Calculations on Pb4GeSe3Te2 (R-3m) (lattice fixed to that of Pb4SnSe3Te2) with PBE0 yield a calculated band gap of 1.35 eV.